Simulation summary

Cr5O12 [Pbcn] by r2SCAN+U, with faces that a learned potential relaxed and DFT didn't → energy of formation of a 5 nm nanocrystal based on surface slabs optimised with an ML potential instead of DFT -1.746 eV/atom
Li2FeI4 [Pnma] by r2SCAN+rVV10, with faces that a learned potential relaxed and DFT didn't → energy of formation of a 5 nm nanocrystal based on surface slabs optimised with an ML potential instead of DFT -0.846 eV/atom
Mn2SiN3 [Cmc2_1] by r2SCAN, with faces that a learned potential relaxed and DFT didn't → energy of formation of a 5 nm nanocrystal based on surface slabs optimised with an ML potential instead of DFT -0.668 eV/atom